{"formula": "Zn6CdPd2", "sg": "P-62m", "xc": "MACE-MPA-0 (machine-learned potential)", "cell volume [Å³]": 142.1, "number of formula units Z": 1}
{"formula": "BiAgP2Se6", "sg": "R-3", "xc": "BEEF-vdW", "cell volume (hexagonal axes, Z = 6) [Å³]": 1747}